AsFeGeO in Pmc21, No. 26 | DFT-r2SCAN | density 5.39 g/cc
CoGa2Mg in P21/c, No. 14 | DFT-PBEsol | density 6.26 g/cc | energy above the convex hull of competing phases -40 meV/atom | N(EF) 0.22 per eV per atom
FeNi2Rh8Ru in Cm, No. 8 | DFT-r2SCAN | density 11.45 g/cc | mean nearest-neighbour distance 2.617 Å | lattice parameter a 5.361 Å | length of lattice vector b 8.544 Å | c-axis length 7.077 Å | angle between the a and c axes of the conventional cell 100.9 °
F6FeHf in Immm, No. 71 | r²SCAN+U | density 4.30 g/cc
B2CdO4 in I4/m, No. 87 | DFT-HSE06 | density 4.436 g/cc | mean nearest-neighbour distance 1.584 Å | lattice parameter a 6.051 Å | c-axis length 4.049 Å | ⟨dNN⟩ (Cd site, 4-fold coordination) 2.227 Å
Hf2Sn4Ta3 in Fmmm, No. 69, non-spin-polarized | DFT-r2SCAN | density 11.93 g/cc | atomization energy per atom 5.64 eV atom⁻¹ | N(EF) 0.268 per eV per atom
CsAcTe2 in P63/mmc | r²SCAN+rVV10 | density 5.60 g/cc | energy above the convex hull of competing phases -110 meV/atom | atomization energy per atom 4.17 eV atom⁻¹
ZnAl2O4 spinel in Fd-3m, -0.5% biaxial strain in the (001) plane | DFT-r2SCAN | density 4.637 g/cc | mean nearest-neighbour distance 1.912 Å | shortest Al–neighbor distance in the first coordination shell 1.906 Å | first-shell Al bond distance (max.) 1.915 Å | strain component in the direction normal to (001) 0.540 %; vs lab value: unstrained ZnAl2O4 (Fd-3m): density 4.58 g/cm³ (293 K)
a-Zn32.6Ga14O53.5 | r²SCAN+rVV10 (remark: a learned potential made the glass) | density 5.394 g/cc | E 93.869 GPa | mean cation coordination number 4.218 | mean nearest-neighbour bond distance 1.948 Å | energy of formation from the elements -1.706 eV atom⁻¹
S3ScTh in Cmcm, No. 63 | r²SCAN+rVV10 | density 5.81 g/cc | energy above the convex hull of competing phases 20 meV/atom | atomization energy per atom 6.20 eV atom⁻¹ | N(EF) 0.29 per eV per atom
a-GeS | r²SCAN+rVV10 (remark: a learned potential made the glass) | density 3.679 g/cc | E 35.2 GPa | average coordination number 2.96 | mean nearest-neighbour bond distance 2.372 Å | energy of formation from the elements -0.165 eV atom⁻¹
B7Cd2Ti4Zn2 in P-3m1, No. 164 | DFT-r2SCAN | density 6.06 g/cc | energy above the convex hull of competing phases 36 meV/atom | atomization energy per atom 5.25 eV atom⁻¹ | N(EF) 0.20 per eV per atom
a-In25.5Mg12.3Ga4.7O57.5 | r²SCAN+rVV10 (remark: a learned potential made the glass) | density 5.882 g/cc | E 116.256 GPa | mean cation coordination number 5.241 | mean nearest-neighbour bond distance 2.100 Å | energy of formation from the elements -2.076 eV atom⁻¹
Co2Mn5O8 in P21, No. 4 | r²SCAN+U | density 4.37 g/cc | energy above the convex hull of competing phases 182 meV/atom
Fe2MnNTi3 in Fd-3m, No. 227 | DFT-r2SCAN | density 6.26 g/cc | energy above the convex hull of competing phases 37 meV/atom | atomization energy per atom 5.17 eV atom⁻¹ | N(EF) 0.55 per eV per atom
SSi in Pnma, No. 62, non-spin-polarized | r²SCAN+rVV10 | density 2.59 g/cc | atomization energy per atom 4.06 eV atom⁻¹ | N(EF) 0.036 per eV per atom; vs lab value: SSi (phase not stated): density 1.85 g/cm³
O6OsScSr2 in Fm-3m, No. 225 | DFT-r2SCAN | density 6.55 g/cc | atomization energy per atom 6.06 eV atom⁻¹
OsTm3 in Pnma, No. 62 | r²SCAN+rVV10 | density 11.69 g/cc | N(EF) 0.60 per eV per atom
Be4C3Zr in R-3m, No. 166 | DFT-r2SCAN | density 4.02 g/cc | energy above the convex hull of competing phases 60 meV/atom | atomization energy per atom 5.87 eV atom⁻¹ | N(EF) 0.06 per eV per atom
ordered Sr0.5Ca0.5ZrNSF in Pmm2, No. 25 | DFT-r2SCAN | density 4.27 g/cc | energy above the convex hull of competing phases 28 meV/atom | atomization energy per atom 5.98 eV atom⁻¹
DyKO2 in R-3m, No. 166 | DFT-r2SCAN | density 6.07 g/cc | energy above the convex hull of competing phases -155 meV/atom; vs lab value: density 6.01 g/cm³ (α-NaFeO2 type, X-ray density)
Au16MoY15 in Fm-3m, No. 225 | DFT-r2SCAN | density 10.45 g/cc | energy above the convex hull of competing phases 109 meV/atom | atomization energy per atom 4.63 eV atom⁻¹ | N(EF) 0.47 per eV per atom
Ca6ZnHf(BO3)6 in R-3, no spin | DFT-r2SCAN | density 3.92 g/cc | atomization energy per atom 6.38 eV atom⁻¹
a-Al–Hf–Zr–O–N (14.6 at.% Al, 12.3 at.% Hf, 10.5 at.% Zr, 53.3 at.% O and 9.4 at.% N) | r²SCAN+rVV10 (remark: a learned potential made the glass) | density 6.255 g/cc | E 149 GPa | mean cation coordination number 5.62 | mean nearest-neighbour bond distance 2.033 Å | energy of formation from the elements -3.18 eV atom⁻¹
Ag2O2Te in P21, No. 4 | r²SCAN+rVV10 | density 7.67 g/cc | energy above the convex hull of competing phases 188 meV/atom | atomization energy per atom 3.39 eV atom⁻¹ | N(EF) 0.20 per eV per atom
LiNbSSe in R3m, No. 160 | r²SCAN+rVV10 | density 5.19 g/cc | energy above the convex hull of competing phases 19 meV/atom | atomization energy per atom 4.91 eV atom⁻¹
Gd2InNi2 in Cmmm, No. 65 | DFT-r2SCAN | density 8.77 g/cc | energy above the convex hull of competing phases -22 meV/atom | atomization energy per atom 4.43 eV atom⁻¹ | N(EF) 0.60 per eV per atom
Al3InNP3 in P3m1, No. 156 | DFT-r2SCAN | density 3.311 g/cc | mean nearest-neighbour distance 2.217 Å | lattice parameter a 3.761 Å | c-axis length 12.39 Å | ⟨dNN⟩ (N site, 4-fold coordination) 2.129 Å
CsCl-type YZn | DFT-PBEsol | density 5.87 g/cc | energy above the convex hull of competing phases -22 meV/atom | N(EF) 1.37 per eV per atom
hexagonal Dy(OH)3 in P63/m | r²SCANh | density 5.96 g/cc | energy above the convex hull of competing phases -24 meV/atom; vs lab value: density 5780 kg/m³ (hexagonal)
IrCu3 in P63/mcm | DFT-r2SCAN | density 12.86 g/cc | energy above the convex hull of competing phases 107 meV/atom | atomization energy per atom 4.59 eV atom⁻¹ | N(EF) 0.62 per eV per atom
Cl2Hg3 in Fdd2, No. 43 | r²SCAN+D4 | density 7.70 g/cc